Task: estimate the r²SCAN+rVV10 result for HfNa₈Sb₄ [Fd3̄m].
Answer: isochoric specific heat at 298 K 0.369 J/(g K)

Q: What does r²SCAN+rVV10 give for Rb2EuMgSb2 [P-4m2]?
A: The field gradient Vzz (Sb) is -21.4 ×10²¹ V/m², the field gradient's asymmetry (Sb) is 0.68, the quadrupole coupling size (Sb) is 281 MHz and the highest NQR line (Sb) is 78.3 MHz.

Task: estimate the r²SCAN result for the (100) surface of SrMg3Si3 [Cmcm] (ending in SrMg3Si3 over SrMg3Si3).
Answer: surface energy 1.0 J/m2

Q: What does GGA-PBEsol give for the (010) surface plane of AlIr₃Sc₂ [Cmmm]?
A: The work function is 4.2 eV.

Q: What does r²SCAN give for AgZn6Ga12 [R-3]?
A: The electrons per atom (filled shells, Ga 4p) is 2.3 and the band centre from the Fermi level (filled shells, Ga 4p) is -3.87 eV.

Task: estimate the r²SCAN+U with independent particles and r²SCAN+U's gap result for MgFeCr4O8 [F-43m].
Answer: spread of the onset of absorption between polarisations 1.09 eV, electronic permittivity by independent particles 4.78, absorption coefficient at 589 nm 0.53 per μm and limiting solar efficiency of a film 50 nm thick 4.5 %

Task: estimate the r²SCAN result for ZnSr₂SbO₆ [P2₁/c].
Answer: field gradient Vzz (Sr) -2.99 ×10²¹ V/m², field gradient's asymmetry (Sr) 0.07, quadrupole coupling size (Sr) 22.0 MHz, highest NQR line (Sr) 3.67 MHz, field gradient Vzz (Zn) 0.17 ×10²¹ V/m² and field gradient's asymmetry (Zn) 0.92

Q: What does r²SCAN+rVV10 give for a film of cubic ZnSe(110) on tetragonal AgAlS₂(101)?
A: The work of separation is 0.41 J/m², the shortest distance across is 2.27 Å and the interface dipole is -0.42 eV.

Q: What does HSE06 + spin-orbit coupling give for the junction between SiSn (Sn fraction 0.09375) and SiGe (Ge fraction 0.40625), pseudomorphic on Si₀.₇₅Ge₀.₂₅(001)?
A: The electron barrier from the first layer into the second is 0.169 eV, the hole barrier from the first layer into the second is -0.036 eV, the calculated first layer's gap is 0.818 eV and the calculated second layer's gap is 0.951 eV.

Q: What does r²SCAN give for the (010) surface of SrSe2O5 [P-1] (ending in O over O and O, from the bulk band edges)?
A: The surface electron affinity is 3.6 eV.

Task: estimate the GAM result for a neutral P vacancy in Ru3P2 [P-3m1] (30-atom cell, P-rich) (remark: doubtful: it includes the strain energy of another functional's geometry).
Answer: defect formation energy 5.2 eV

Q: What does r²SCAN give for BaGe₆N₈ [Imm2]?
A: The largest shear thickness coupling k2 is 1.3 %, the largest clamped film e31f is 0.57 C/m² and the largest harvesting figure is 2.8 GPa.

Task: estimate the r²SCAN result for YVPt2Sn2 [Pmn21].
Answer: energy above hull 37 meV/atom, cohesive energy 5.25 eV/atom, density 9.98 g/cm³ and formation energy with spin-orbit coupling -0.797 eV/atom

Q: What does r²SCAN give for tetragonal TiPbO₃ (temperature: 600 K)?
A: The frequency below which heat is carried (50%) is 58 cm-1 and the frequency below which heat is carried (90%) is 441 cm-1.

Task: estimate the r²SCAN result for Zr₇As₄ [C2/m].
Answer: elastic constant (C11) 198 GPa, elastic constant (C12) 95.1 GPa, elastic constant (C13) 117 GPa, elastic constant (C22) 197 GPa, elastic constant (C23) 104 GPa and elastic constant (C33) 172 GPa

Q: What does r²SCAN+rVV10 give for UTlLiSe₃ [Cmcm]?
A: The field gradient Vzz (Li) is -0.062 ×10²¹ V/m², the field gradient's asymmetry (Li) is 0.55, the quadrupole coupling size (Li) is 0.060 MHz, the highest NQR line (Li) is 0.032 MHz, the field gradient Vzz (Tl) is 4.23 ×10²¹ V/m² and the field gradient's asymmetry (Tl) is 0.37.

Q: What does derived from diffusion Monte Carlo on cohesion (with LDA's fixed nodes) and from the RPA on formation and cohesion (on r²SCAN's orbitals) give for Be3Al2C3 [R3m]?
A: The shortfall of the RPA's cohesive energy is 0.26 eV per atom.

Task: estimate the r²SCAN result for MgB₂O₄ [Pbcn] (temperature: 600 K).
Answer: lattice thermal conductivity within one 100 nm grain (a) 2.4 W/(m K), lattice thermal conductivity within one 100 nm grain (b) 8.1 W/(m K) and lattice thermal conductivity within one 100 nm grain (c) 2.1 W/(m K)

Q: What does r²SCAN+rVV10 with HSE06 band edges give for interstitial Cd in Cd2ZnTe3 [Cc] (remark: further charges may be stable)?
A: The zero phonon line (hole capture at charge +1) is 1.33 eV, the relaxation energy (hole capture at charge +1) is 0.39 eV, the emission peak if radiative (hole capture at charge +1) is 0.95 eV and the emission width at 300 K (hole capture at charge +1) is 0.34 eV.

Q: What does r²SCAN give for SnCu₂Y₂ [Cmmm]?
A: The colour CIELAB (L*) is 73, the colour CIELAB (a*) is 4, the colour CIELAB (b*) is -2 and the colour CIELAB (C*) is 4.

Q: What does HSE give for NiCsH₃ [P6₃/mmc]?
A: The calculated band gap is 3.0 eV.

Task: estimate the r²SCAN result for the (100) surface plane of RuNb₈ [I4/mmm] (top layer 3 Nb, then Nb₂Ru).
Answer: work function 3.7 eV

Task: estimate the r²SCAN result for Sc4Ir3Ag [R-3m].
Answer: mean Bader basin volume (Sc) 10.0 Å³, mean Bader basin volume (Ir) 25.7 Å³ and mean Bader basin volume (Ag) 20.8 Å³

Task: estimate the r²SCAN result for the (101̄4) surface plane of Ta₃SiN₂ [P6₃/mmc].
Answer: work function 4.3 eV